{"compound": "tetragonal CaLiN", "space_group": "P4_2/mmc", "method": "r2SCAN", "conventional cell volume [Å³]": 91.74, "number of atoms in the cell": 6}